{"compound": "B1 lithium bromide", "method": "diffusion Monte Carlo on cohesion (with LDA's fixed nodes, against r²SCAN)", "cohesive energy correction ΔE_coh from diffusion quantum Monte Carlo [eV per atom]": 0.14}
{"compound": "Mg3B6C8", "space_group": "C2/c, #15", "method": "diffusion Monte Carlo on cohesion (with LDA's fixed nodes, against r²SCAN)", "cohesive energy correction ΔE_coh from diffusion quantum Monte Carlo [eV per atom]": -0.11}